Computed values

compound	symmetry	system	theory	remark	result
Ru(0001) on Sn-ended Zr2SnC(0001) (211 MAX structure)	-	-	r²SCAN+rVV10	-	work of separation 3.71 J/m2; effective work of adhesion min(W_sep, 2γ_metal) 3.71 J/m2; contact angle 82 degrees; interface spacing 2.30 Å
Sc₂SbP	#194	-	r²SCAN	-	EFG tensor eigenvalue V_zz for Sc -0.84 ×10²¹ V/m²; electric field gradient asymmetry η at the scandium nucleus 0.00; absolute value of the nuclear quadrupole coupling constant of scandium 4.49 MHz; highest-frequency Sc NQR line 0.963 MHz; EFG tensor eigenvalue V_zz for Sb -5.22 ×10²¹ V/m²; electric field gradient asymmetry η at the antimony nucleus 0.00
CuSr₂AtO₆	#12	-	r²SCAN	-	magnitude of m_s(Cu) with SOC 0.60 Bohr magnetons
Sn3PtS7Te	R3m	neutral Sn vacancy, 24-atom cell	HSE06	-	avg. 1NN radial relaxation around the defect (+ outward, − inward) -0.285 Å; greatest distance moved by any host atom 2.301 Å
TiVO4	P2/m	-	r²SCAN+U	the magnetic order is undecided	magnetic moment per atom 0.17 μB per atom
P63/mmc Cd(0001) on Pca21 ZrO2(210)	-	-	r²SCAN+rVV10	-	minimum atom–atom distance between film and substrate 2.32 Å; interface dipole potential 0.20 eV
cubic antiperovskite Ca₃GeO	-	uniaxial [001] strain of +0.75%	PET-OMat-S (machine-learned potential)	-	lowest ω_opt(Γ) (< 0 if imaginary) 100.8 cm-1
InAuMg₂	#225	-	HSE06	-	calculated band-gap energy 0.00 eV
MoSnSe₄	#12	-	HSE06	doubtful: it includes the strain energy of another functional's geometry	formation enthalpy -0.29 eV/atom
Zn₃PdRh₂Zr₃	#189	-	r²SCAN	-	Fermi-level density of states 0.63 per eV per atom
ZnMnGe	#139	-	AM05	-	magnetic moment per atom 0.74 μB per atom
Au₂Hf	#139	-	GGA-PBEsol	-	formation enthalpy -0.61 eV/atom